Task: estimate the r2SCAN result for Heusler Ni$_{2}$VSn.
Answer: cohesive energy 4.44 eV per atom